With DFT (r2SCAN), we obtain for the (130) GeLaZn₃ surface (space group Cmcm) a specific surface energy of 1.09 J m⁻².
Calculations on Ca2SnS3 (space group Immm) with DFT (r2SCAN) yield a calculated minimum direct band gap of 1.68 eV and a calculated E_g^SOC of 1.60 eV.
Calculations on Mo₂N₅Sr₂ (space group Pmm2) with DFT (r2SCAN) yield a Sr 4d partial density of states at the Fermi level per eV per Sr atom of 0.13, a Mo 4d partial density of states at the Fermi level per eV per Mo atom of 0.77 and a N 2p partial density of states at the Fermi level per eV per N atom of 0.11.
Calculations on AlGaNi₄Ti₂ (space group P3̄m1) with DFT (r2SCAN) yield an abs(C_Q) for Ga of 50.1 MHz, a frequency of the uppermost Ga NQR line of 25.0 MHz, a V_zz(Al) of 4.37 ×10²¹ V/m², a η_Q(Al) of 0.00, an abs(C_Q) for Al of 15.5 MHz and a frequency of the uppermost Al NQR line of 4.64 MHz.
Calculations on CB electrons in scandium(III) oxide (Sc₂O₃) (space group R3̄c) with r2SCAN with spin–orbit coupling yield a Seebeck coefficient S at T = 900 K and doping concentration 1e+18 cm⁻³ of -872 uV/K, a Seebeck coefficient S at T = 900 K and doping concentration 1e+19 cm⁻³ of -674 uV/K, a Seebeck coefficient S at T = 900 K and doping concentration 1e+20 cm⁻³ of -475 uV/K and a Seebeck coefficient S at T = 900 K and doping concentration 1e+21 cm⁻³ of -278 uV/K.
Calculations on SbSc₂Se (space group P6̄m2) with DFT (r2SCAN) yield a volume per atom of 23.4 Å^3/atom.
With DFT (r2SCAN), we obtain for Mn2Rh3Ir2 (space group C2/m) an electronic density of states at the Fermi level N(E_F) of 0.84 per eV per atom.
Calculations on CGaTa₂ MAX phase with PBEsol with spin–orbit coupling yield a superconducting pairing gap of 0.070 meV, a London magnetic penetration depth of 49 nm, a ξ of 1100 nm, a γ (with electron-phonon mass enhancement) of 5.6 mJ/(K² mol of formula units), a D(E_F) including both spins of 0.42 per eV per atom and an intraband plasma frequency Ω_p of 4.8 eV.
With r2SCAN+rVV10, we obtain for Au₂Bi₂NaRb₃ (space group Pm) an electron effective mass along the b axis of 0.19 m_e, an electron mass 15° off the ab-plane normal of 0.38 m_e and a m_e* at 15° from a of 0.55 m_e.
With HSE06 with spin–orbit coupling, we obtain for Ca₄In₂N (space group I4₁/amd) an intrinsic carrier concentration at 300 K of 2.2e+21 cm⁻³, an intrinsic carrier concentration at 600 K of 2.2e+21 cm⁻³ and an intrinsic carrier concentration at 900 K of 2.3e+21 cm⁻³.
Calculations on C₉H₁₄N₂O₇ (space group P2₁) with r2SCAN+rVV10 shifted to the HSE06 gap yield a direct absorption edge (α = 1 μm⁻¹) of 4.80 eV, a calculated absorption onset relative to the band gap of 0.05 eV, a direct absorption edge (α = 10 μm⁻¹) of 4.88 eV, a coefficient of direct absorption for 589 nm light of 0.00 per μm and an ideal solar cell efficiency for a 0.5 μm thick absorber with direct absorption only of 0.0 %.
With DFT (r2SCAN), we obtain for ZnZr₈ (space group I4/mmm) an unscreened intraband plasma energy of 2.80 eV, a lowest of the three principal unscreened plasma energies of 2.75 eV, an energy of the lowest plasmon mode of 16.13 eV, a plasmonic quality factor −ε_1/ε_2 at 633 nm of 0.40, a solar absorptance of an opaque sample of 35 % and a daylight transmittance of a 10 nm film of 26 %.
Calculations on glassy zirconium-tantalum-calcium-magnesium (42 at.% Zr, 30 at.% Ta, 20 at.% Ca and 8 at.% Mg) with DFT (r2SCAN) (remark: a learned potential made the glass) yield a density ρ of 6.784 g/cm³, an average CN of 12.093, an average bond distance of 3.249 Å and a formation energy per atom of 0.276 eV per atom.
With r2SCAN with HSE06 band edges, we obtain for amorphous HfO₂ with a CaMo metal gate (remark: a learned potential made the glass; doubtful) a Schottky barrier height for holes of 4.643 eV.
With r2SCAN+rVV10, we obtain for Ba₂GeS₂Se₂ (space group P2₁/m) (600 K) a κ_lat of 0.67 W m⁻¹ K⁻¹, a κ_L (isotopically pure) of 0.67 W m⁻¹ K⁻¹, a lattice contribution to the thermal conductivity with 100 nm grains of 0.59 W m⁻¹ K⁻¹, a lattice thermal diffusivity of 0.48 mm²/s, a volumetric specific heat at constant volume of 1.41 MJ/(m³ K) and a heat-capacity-weighted phonon–phonon linewidth in per cent of frequency of 6.3.
With DFT (r2SCAN), we obtain for fluorite-type lead difluoride an elastic constant C11 of 113 GPa, an elastic constant C12 of 59.2 GPa and an elastic constant C44 of 23.2 GPa. Measurements on it find a C11 of 88.8 GPa (cubic, single crystal, 300 K), a C12 of 47.2 GPa (fluorite, single crystal) and a C44 of 24.54 GPa (cubic, single crystal, 300 K).
With r2SCAN+rVV10, we obtain for Al₂CuNi₂Rh (space group Amm2) a density of states N(E) averaged over approximately E_F ± 0.2 eV of 0.458 states/eV per atom.
Calculations on AgGa₃La₃ (space group C2/m) with DFT (r2SCAN) yield a modulus of elasticity in shear of 25.9 GPa, an elastic modulus of 66.9 GPa, a Poisson ratio of 0.29, a density ρ of 6.62 g/cm³, a B of 53.1 GPa and a universal anisotropy index (5G_V/G_R + K_V/K_R − 6) of 0.47.
Calculations on Ca3CuRhO6 (space group C2/c) with PBEsol+U yield a low-frequency dielectric constant of 18.1.
Calculations on NaO₆Sr₃Ta (space group R3̄c) with DFT (r2SCAN) yield a volume per atom of 14.6 Å^3/atom.
Calculations on Al₂₆.₈Si₈.₉Ca₃.₁O₆₁.₂ glass with r2SCAN+rVV10 (remark: a learned potential made the glass) yield a mean Born charge of Al of 2.74 e, a mean Born charge of Ca of 2.37 e, a mean Born charge of O of -1.77 e and a mean Born charge of Si of 3.13 e.
With r2SCAN with spin–orbit coupling, we obtain for Cu3AsO4 (space group P-43m) (remark: The undoped crystal's own electrons and holes change the coefficient by 10 μV/K or more up to 10²¹ per cm³ at 300 K, up to 10²¹ at 600 K and up to 10²¹ at 900 K, and the second set's often at heavier doping and lower temperature too. Those values, of which some even have their sign reversed, hang on the overlap, and on giving electrons and holes the same relaxation time. r2SCAN can close a real gap. HSE06 gives these bands a gap of 0.36 eV) a S (undoped, τ ∝ 1/DOS, 300 K) of -145 uV/K, a S (undoped, τ ∝ 1/DOS, 600 K) of -113 uV/K and a S (undoped, τ ∝ 1/DOS, 900 K) of -91 uV/K.
Calculations on holes in AgBO2 (space group C2/c) with r2SCAN with spin–orbit coupling yield a (PF/τ)_max (300 K) of 12 ×10¹⁰ W/(m K² s), a (PF/τ)_max (600 K) of 29 ×10¹⁰ W/(m K² s) and a (PF/τ)_max (900 K) of 39 ×10¹⁰ W/(m K² s).
With r2SCAN with spin–orbit coupling, we obtain for holes in Ca3SnH2 (space group Cmcm) (remark: The undoped crystal's own electrons and holes change the coefficient by 10 μV/K or more up to 10¹⁹ per cm³ at 600 K and up to 10²⁰ at 900 K, and the second set's often at heavier doping and lower temperature too. Those values, of which some even have their sign reversed, hang on the gap, and on giving electrons and holes the same relaxation time. r2SCAN usually makes a gap too narrow. HSE06 gives these bands a gap of 0.51 eV) a Seebeck coefficient S at T = 300 K and doping concentration 1e+18 cm⁻³ of 458 uV/K, a Seebeck coefficient S at T = 300 K and doping concentration 1e+19 cm⁻³ of 265 uV/K, a Seebeck coefficient S at T = 300 K and doping concentration 1e+20 cm⁻³ of 106 uV/K and a Seebeck coefficient S at T = 300 K and doping concentration 1e+21 cm⁻³ of 70 uV/K.
With DFT (r2SCAN), we obtain for the (100) InN₃ScY surface (space group P4/nmm) (slab thickness = 5.0 Å) a work function of 3.73 eV.
Calculations on In₅Ru₂Sc₄ (space group P2/m) with DFT (r2SCAN) yield an unscreened intraband plasma energy of 3.98 eV, a lowest of the three principal unscreened plasma energies of 3.36 eV, an energy of the lowest plasmon mode of 12.39 eV, a plasmonic quality factor −ε_1/ε_2 at 633 nm of 0.25, a solar absorptance of an opaque sample of 37 % and a daylight transmittance of a 10 nm film of 26 %.
Calculations on Ag₄La₂MgZn₃ (space group P4̄m2) with DFT (r2SCAN) yield an elastic constant C11 of 79.8 GPa, an elastic constant C12 of 58.8 GPa, an elastic constant C13 of 63.6 GPa, an elastic constant C33 of 90.6 GPa, an elastic constant C44 of 26.9 GPa and an elastic constant C66 of 11.5 GPa.
Calculations on AuGa₈Mg₂ (space group P4/mmm) with DFT (r2SCAN) yield a volume per atom of 18.2 Å^3/atom.
With DFT (r2SCAN), we obtain for glassy tungsten-aluminum-zirconium-boron (68 at.% W, 14 at.% Al, 6 at.% Zr and 12 at.% B) (remark: a learned potential made the glass; this method failed its lab check) a total thermal conductivity κ_tot at T = 300 K of 4.68 W m⁻¹ K⁻¹, an electron thermal conductivity at 300 K of 4.14 W m⁻¹ K⁻¹ and a κ_ph at 300 K of 0.54 W m⁻¹ K⁻¹.
Calculations on gadolinium vanadate (GdVO₄) (space group P2/c) (fixed GdTaO₄ cell) with hybrid DFT (HSE06) yield a lowest optical phonon frequency at Γ (imaginary shown as negative) of -95.81 1/cm.
Calculations on neodymium diantimonide (NdSb₂) (space group Cmce) with r2SCAN+rVV10 yield an imaginary part of the dielectric constant due to interband transitions at 0.5 eV of 42, an imaginary part of the dielectric constant due to interband transitions at 0.75 eV of 26, an imaginary part of the dielectric constant due to interband transitions at 1 eV of 22, an imaginary part of the dielectric constant due to interband transitions at 1.25 eV of 18, an imaginary part of the dielectric constant due to interband transitions at 1.5 eV of 14 and an imaginary part of the dielectric constant due to interband transitions at 2 eV of 11.
With DFT (r2SCAN), we obtain for Ca2ScZrO6 (space group P21/c) an electronic density of states at the Fermi level N(E_F) of 0.69 per eV per atom.